Calculated properties

CeCaNaBr6 in P-31c, No. 163 by r2SCAN+U -> total magnetic moment per formula unit 1.00 μ_B
InMnBaF7 in C2/c, No. 15 by PBE+U (remark: another spin order may be lower) -> total magnetic moment per formula unit 5.0 μ_B